DFT-r2SCAN predicts that TaW in Fd-3m has a total moment μ_tot of 0.00 μB per formula unit.
DFT-PBE gives AlAu2U in Pnma a total moment μ_tot of 0.00 μB per formula unit.